Computed values

Within r2SCAN with HSE06 band edges, interstitial N (N_{i}) in alpha-phosphorus(V) nitride (C2/c) (remark: further charges may be stable) is found to have a ZPL position for hole capture by a center of charge -1 of 2.67 eV and a classical NMP hole-capture barrier (initial charge state -1) of 0.07 eV.

A Cd-on-Te antisite defect (Cd_{Te}) in BeCd3Te4 (P-43m) was studied in r2SCAN+rVV10 with HSE06 band edges, where its ZPL energy for electron capture by the +1 charge state equals 1.26 eV, its Franck-Condon shift dFC for capture of an electron by a center of charge +1 equals 0.60 eV, its ⟨ħω⟩ (e⁻ capture, initial q = +1) equals 20 meV, its lower limit of the Huang-Rhys parameter for electron capture at q = +1 equals 29.5, its classical barrier for electron capture by multiphonon emission at a center of charge +1 equals 0.18 eV and its luminescence band maximum for radiative capture of an electron by the defect with charge +1 equals 0.66 eV.

Ga-site W (W_{Ga}) in β-gallia (C2/m) (crystallographic site 4i, (x, y, z) = (0.34, 0, 0.19)) was studied in DD-RSH-CAM, where its ZPL energy for electron capture by the +3 charge state equals 3.29 eV, its Franck-Condon shift dFC for capture of an electron by a center of charge +3 equals 1.17 eV, its ⟨ħω⟩ (e⁻ capture, initial q = +3) equals 87 meV, its lower limit of the Huang-Rhys parameter for electron capture at q = +3 equals 13.5, its classical barrier for electron capture by multiphonon emission at a center of charge +3 equals 0.96 eV and its luminescence band maximum for radiative capture of an electron by the defect with charge +3 equals 2.12 eV.

Ti-site Al (Al_{Ti}) in ZnTiB2O6 (P2_1/c) was studied in r2SCAN with HSE06 band edges (remark: further charges may be stable), where its ZPL energy for electron capture by the 0 charge state equals 3.10 eV, its Franck-Condon shift dFC for capture of an electron by a center of charge 0 equals 1.14 eV, its ⟨ħω⟩ (e⁻ capture, initial q = 0) equals 90 meV, its lower limit of the Huang-Rhys parameter for electron capture at q = 0 equals 12.6, its classical barrier for electron capture by multiphonon emission at a center of charge 0 equals 0.84 eV and its luminescence band maximum for radiative capture of an electron by the defect with charge 0 equals 1.96 eV.

Within r2SCAN with HSE06 band edges, Si-site Al (Al_{Si}) in HfSrSi3O9 (P-6c2) (remark: further charges may be stable) is found to have a ZPL energy for electron capture by the 0 charge state of 4.77 eV, a Franck-Condon shift dFC for capture of an electron by a center of charge 0 of 1.58 eV, a ⟨ħω⟩ (e⁻ capture, initial q = 0) of 59 meV, a lower limit of the Huang-Rhys parameter for electron capture at q = 0 of 26.6, a classical barrier for electron capture by multiphonon emission at a center of charge 0 of 1.61 eV and a luminescence band maximum for radiative capture of an electron by the defect with charge 0 of 3.19 eV.

Within r2SCAN with HSE06 band edges, a Ge-on-Sn antisite defect (Ge_{Sn}) in SnAg2GeS4 (Pmn2_1) is found to have a ZPL position for hole capture by a center of charge -2 of 1.45 eV, a relaxation energy for hole capture in charge state -2 of 0.69 eV, a ⟨ħω⟩ (h⁺ capture, initial q = -2) of 16 meV, a lower bound on the HR factor for hole capture at charge -2 of 43.9, a classical NMP hole-capture barrier (initial charge state -2) of 0.21 eV and a PL peak position for radiative hole capture by the -2 charge state of 0.76 eV.

Within r2SCAN with HSE06 band edges, Sr-site Co (Co_{Sr}) in Au2SrO4 (I4_1/a) is found to have a ZPL energy for electron capture by the +1 charge state of 2.40 eV, a Franck-Condon shift dFC for capture of an electron by a center of charge +1 of 0.23 eV, a ⟨ħω⟩ (e⁻ capture, initial q = +1) of 51 meV, a lower limit of the Huang-Rhys parameter for electron capture at q = +1 of 4.5, a classical barrier for electron capture by multiphonon emission at a center of charge +1 of 5.03 eV and a luminescence band maximum for radiative capture of an electron by the defect with charge +1 of 2.17 eV.

O-site Cl (Cl_{O}) in O3-RhNaO2 (R-3m) was studied in r2SCAN with HSE06 band edges (remark: further charges may be stable), where its ZPL position for hole capture by a center of charge 0 equals 2.11 eV and its ⟨ħω⟩ (h⁺ capture, initial q = 0) equals 49 meV.

Within r2SCAN with HSE06 band edges, a Cu-on-Sr antisite defect (Cu_{Sr}) in CuSr2O2Br (R-3m) is found to have a ZPL energy for electron capture by the 0 charge state of 2.37 eV, a Franck-Condon shift dFC for capture of an electron by a center of charge 0 of 1.07 eV, a ⟨ħω⟩ (e⁻ capture, initial q = 0) of 33 meV, a classical barrier for electron capture by multiphonon emission at a center of charge 0 of 0.40 eV, a luminescence band maximum for radiative capture of an electron by the defect with charge 0 of 1.31 eV and a 300 K emission peak width (FWHM) for capture of a CBM electron by the 0 charge state of 0.59 eV.

Within r2SCAN with HSE06 band edges, Si on V's site in Ag2VO2(AsO4) (P-1) is found to have a ZPL energy for electron capture by the 0 charge state of 1.59 eV, a Franck-Condon shift dFC for capture of an electron by a center of charge 0 of 0.54 eV, a ⟨ħω⟩ (e⁻ capture, initial q = 0) of 62 meV, a classical barrier for electron capture by multiphonon emission at a center of charge 0 of 0.52 eV, a luminescence band maximum for radiative capture of an electron by the defect with charge 0 of 1.05 eV and a 300 K emission peak width (FWHM) for capture of a CBM electron by the 0 charge state of 0.47 eV.

Within r2SCAN+rVV10 with HSE06 band edges, Si-site P (P_{Si}) in SiS2 (silicon(IV) sulfide) (P2_1/c) is found to have a ZPL position for hole capture by a center of charge 0 of 2.42 eV, a relaxation energy for hole capture in charge state 0 of 1.17 eV, a ⟨ħω⟩ (h⁺ capture, initial q = 0) of 31 meV, a lower bound on the HR factor for hole capture at charge 0 of 37.2, a classical NMP hole-capture barrier (initial charge state 0) of 0.34 eV and a PL peak position for radiative hole capture by the 0 charge state of 1.25 eV.

Within r2SCAN with HSE06 band edges, K on Ba's site in Ba3HfF10 (Cmcm) (site 4c at 0 0.11 0.25) (remark: further charges may be stable) is found to have a ZPL energy for electron capture by the 0 charge state of 6.38 eV, a Franck-Condon shift dFC for capture of an electron by a center of charge 0 of 3.09 eV, a ⟨ħω⟩ (e⁻ capture, initial q = 0) of 44 meV, a lower limit of the Huang-Rhys parameter for electron capture at q = 0 of 70.9, a classical barrier for electron capture by multiphonon emission at a center of charge 0 of 0.88 eV and a luminescence band maximum for radiative capture of an electron by the defect with charge 0 of 3.30 eV.

Se-site F (F_{Se}) in Mg2TeSe (P3m1) was studied in r2SCAN+rVV10 with HSE06 band edges, where its ZPL position for hole capture by a center of charge 0 equals 2.23 eV, its relaxation energy for hole capture in charge state 0 equals 1.37 eV, its ⟨ħω⟩ (h⁺ capture, initial q = 0) equals 23 meV, its lower bound on the HR factor for hole capture at charge 0 equals 60.5, its classical NMP hole-capture barrier (initial charge state 0) equals 0.14 eV and its PL peak position for radiative hole capture by the 0 charge state equals 0.87 eV.

Within r2SCAN+rVV10 with HSE06 band edges, Se-site Br (Br_{Se}) in monoclinic arsenic(III) selenide (P2_1/c) (atomic position 4e: 0.13, 0.62, 0.6) is found to have a ZPL position for hole capture by a center of charge 0 of 1.03 eV, a relaxation energy for hole capture in charge state 0 of 0.41 eV, a ⟨ħω⟩ (h⁺ capture, initial q = 0) of 11 meV, a lower bound on the HR factor for hole capture at charge 0 of 36.6, a classical NMP hole-capture barrier (initial charge state 0) of 0.24 eV and a PL peak position for radiative hole capture by the 0 charge state of 0.62 eV.

Within r2SCAN with HSE06 band edges, Fe on Ca's site in Ca5Si2N6 (C2/m) (site 4i at 0.09 0 0.71) is found to have a ZPL energy for electron capture by the +1 charge state of 1.94 eV, a Franck-Condon shift dFC for capture of an electron by a center of charge +1 of 0.94 eV, a ⟨ħω⟩ (e⁻ capture, initial q = +1) of 66 meV, a lower limit of the Huang-Rhys parameter for electron capture at q = +1 of 14.3 and a luminescence band maximum for radiative capture of an electron by the defect with charge +1 of 0.99 eV.

Within r2SCAN with HSE06 band edges, Se vacancy in CdAl4As4Se (R3m) (remark: further charges may be stable) is found to have a ZPL position for hole capture by a center of charge -1 of 1.72 eV, a relaxation energy for hole capture in charge state -1 of 0.36 eV, a ⟨ħω⟩ (h⁺ capture, initial q = -1) of 18 meV, a lower bound on the HR factor for hole capture at charge -1 of 20.0, a classical NMP hole-capture barrier (initial charge state -1) of 1.29 eV and a PL peak position for radiative hole capture by the -1 charge state of 1.36 eV.

Within r2SCAN with HSE06 band edges, Al-site Ta (Ta_{Al}) in wurtzite aluminium nitride (P6_3mc) is found to have a ZPL position for hole capture by a center of charge +1 of 3.46 eV, a relaxation energy for hole capture in charge state +1 of 0.82 eV, a ⟨ħω⟩ (h⁺ capture, initial q = +1) of 86 meV, a lower bound on the HR factor for hole capture at charge +1 of 9.5, a classical NMP hole-capture barrier (initial charge state +1) of 2.14 eV and a PL peak position for radiative hole capture by the +1 charge state of 2.64 eV.

Within r2SCAN+rVV10 with HSE06 band edges, a vacant Sr site (Vac_{Sr}) in Ca2SrP2 (P-3m1) (remark: further charges may be stable) is found to have a ZPL energy for electron capture by the -1 charge state of 1.73 eV, a Franck-Condon shift dFC for capture of an electron by a center of charge -1 of 0.38 eV, a ⟨ħω⟩ (e⁻ capture, initial q = -1) of 26 meV, a lower limit of the Huang-Rhys parameter for electron capture at q = -1 of 14.4, a classical barrier for electron capture by multiphonon emission at a center of charge -1 of 1.21 eV and a luminescence band maximum for radiative capture of an electron by the defect with charge -1 of 1.35 eV.

O-site Br (Br_{O}) in monoclinic hafnium dioxide (atomic position 4e: 0.43, 0.17, 0.66) was studied in DFT-HSE06, where its ZPL position for hole capture by a center of charge 0 equals 5.18 eV, its relaxation energy for hole capture in charge state 0 equals 0.84 eV, its ⟨ħω⟩ (h⁺ capture, initial q = 0) equals 64 meV, its lower bound on the HR factor for hole capture at charge 0 equals 13.2, its classical NMP hole-capture barrier (initial charge state 0) equals 5.61 eV and its PL peak position for radiative hole capture by the 0 charge state equals 4.34 eV.

Interstitial Fe in ZnTe (F-43m) was studied in r2SCAN+rVV10 with HSE06 band edges, where its ZPL position for hole capture by a center of charge 0 equals 1.70 eV, its relaxation energy for hole capture in charge state 0 equals 0.21 eV, its ⟨ħω⟩ (h⁺ capture, initial q = 0) equals 19 meV, its lower bound on the HR factor for hole capture at charge 0 equals 11.0, its classical NMP hole-capture barrier (initial charge state 0) equals 2.64 eV and its PL peak position for radiative hole capture by the 0 charge state equals 1.49 eV.

A vacant H site (Vac_{H}) in C15H13F (Cc) (4a (0.3, 0.29, 0.17)) was studied in r2SCAN+rVV10 with HSE06 band edges, where its ZPL position for hole capture by a center of charge -1 equals 3.04 eV, its relaxation energy for hole capture in charge state -1 equals 0.14 eV, its ⟨ħω⟩ (h⁺ capture, initial q = -1) equals 95 meV, its PL peak position for radiative hole capture by the -1 charge state equals 2.90 eV and its PL FWHM (300 K, hole capture, initial charge -1) equals 0.28 eV.

A vacant Te site (Vac_{Te}) in AgYTe2 (P-42_1m) was studied in r2SCAN+rVV10 with HSE06 band edges, where its ZPL position for hole capture by a center of charge +1 equals 1.00 eV and its relaxation energy for hole capture in charge state +1 equals 1.14 eV.

Within r2SCAN+rVV10 with HSE06 band edges, an As-on-Cl antisite defect (As_{Cl}) in Ca3AsCl3 (Pm-3m) is found to have a ZPL energy for electron capture by the 0 charge state of 1.91 eV, a Franck-Condon shift dFC for capture of an electron by a center of charge 0 of 0.47 eV, a ⟨ħω⟩ (e⁻ capture, initial q = 0) of 26 meV, a lower limit of the Huang-Rhys parameter for electron capture at q = 0 of 17.9, a classical barrier for electron capture by multiphonon emission at a center of charge 0 of 1.11 eV and a luminescence band maximum for radiative capture of an electron by the defect with charge 0 of 1.44 eV.

Within r2SCAN with HSE06 band edges, N on O's site in K2Ca6Si4O15 (P2/c) (site 2e at 0 0.26 0.25) is found to have a ZPL energy for electron capture by the 0 charge state of 4.42 eV, a Franck-Condon shift dFC for capture of an electron by a center of charge 0 of 1.27 eV, a ⟨ħω⟩ (e⁻ capture, initial q = 0) of 77 meV, a lower limit of the Huang-Rhys parameter for electron capture at q = 0 of 16.4 and a luminescence band maximum for radiative capture of an electron by the defect with charge 0 of 3.15 eV.